Simulation summary

1. KAuP (P6_3/mmc): DFT-r2SCAN unit cell volume (6 atoms) 151.7 Å³
2. LaLuV2O8 (I-4m2): DFT-HSE06 unit cell volume (Z = 2) 335.0 Å³
3. Sr2CuAgAl4Si2 (C2): SG4 unit cell volume (Z = 2) 390.9 Å³
4. SmNbO4 (C2/c): DFT-PBEsol unit cell volume 304.6 Å³, number of formula units Z 4, volume per atom 12.69 Å³
5. Y3Sc2InN6 (C2/m): DFT-HSE06 unit cell volume (24 atoms) 316.3 Å³, volume per atom 13.18 Å³
6. Rb2NaZrOF5 (I4mm): r²SCAN+D3(BJ)-ATM unit cell volume (20 atoms) 325.4 Å³, volume per atom 16.27 Å³
7. HfZrSnO6 (P3m1): PET-OMat-S (machine-learned potential) unit cell volume (Z = 1) 100.4 Å³
8. COSe (R3m): r²SCAN+D4 unit cell volume (hexagonal axes, Z = 3) 203.9 Å³
9. IrPt2NiSi4 (Pm): DFT-PBEsol unit cell volume 111.8 Å³, number of atoms in the cell 8
10. Bi2NiO6 (P42/mnm): r²SCAN+U unit cell volume (Z = 2) 227.0 Å³
11. KBC7 (Pmmm): DFT-r2SCAN unit cell volume 236.5 Å³, number of formula units Z 2
12. ordered Ge0.6Si0.4 (R-3m): DFT-r2SCAN unit cell volume (hexagonal axes, 30 atoms) 650.9 Å³
13. Zr6SiAs2 (P-62m): DFT-r2SCAN unit cell volume 178.6 Å³, number of atoms in the cell 9
14. SrAlHO2 (Ima2): DFT-r2SCAN unit cell volume (20 atoms) 221.0 Å³
15. RbHIBr (R3m): r²SCAN+rVV10 unit cell volume (hexagonal axes) 531.7 Å³, number of formula units Z 3
16. AlB5N5Sb (Cm): r²SCAN+rVV10 unit cell volume (24 atoms) 324.5 Å³, volume per atom 13.52 Å³
17. BiInGa2S6 (C2/c): DFT-r2SCAN unit cell volume (Z = 4) 931.2 Å³
18. V3B4 (Immm): DFT-PBE unit cell volume (Z = 2) 119.4 Å³, volume per atom 8.530 Å³
19. Y3AlO6 (R3): MACE-MPA-0 (machine-learned potential) unit cell volume (hexagonal axes) 390.4 Å³, number of formula units Z 3, volume per atom 13.01 Å³
20. Co2O3 (Ia-3): MACE-MPA-0 (machine-learned potential) unit cell volume (Z = 16) 793.7 Å³
21. elpasolite K2NaScF6 (Fm-3m): DFT-PBE unit cell volume 638.0 Å³, number of atoms in the cell 40
22. Co3PtSi4 (R3): DFT-PBE unit cell volume (hexagonal axes, Z = 3) 283.5 Å³
23. Sr2Au7Sn (P-4m2): DFT-r2SCAN unit cell volume 231.5 Å³, number of formula units Z 1, volume per atom 23.15 Å³
24. MgZn3O4 (P-43m): AM05 unit cell volume (8 atoms) 95.26 Å³
25. Pb3Zn3Sb2WO14 (P321): DFT-PBE unit cell volume 367.5 Å³, number of formula units Z 1
26. YZn5 (F-43m): DFT-r2SCAN unit cell volume (24 atoms) 406.8 Å³
27. cubic Mg2Sn: DFT (LDA) unit cell volume 295.8 Å³, number of formula units Z 4
28. Sc5Al3N8 (R-3m): SevenNet-l3i5+D3(BJ) (machine-learned potential) unit cell volume (hexagonal axes) 482.4 Å³, number of formula units Z 3, volume per atom 10.05 Å³
29. Eu2GeMoO8 (I-4): DFT-r2SCAN unit cell volume (24 atoms) 299.3 Å³, volume per atom 12.47 Å³
30. BaPb2MgF8 (P4mm): DFT-HSE06 unit cell volume (12 atoms) 184.9 Å³, volume per atom 15.41 Å³
31. Sc4Pt7Al6 (Im-3m): DFT-PBE unit cell volume (Z = 2) 567.8 Å³
32. ZrSi2O6 (C222): DFT-PBE unit cell volume 314.0 Å³, number of formula units Z 2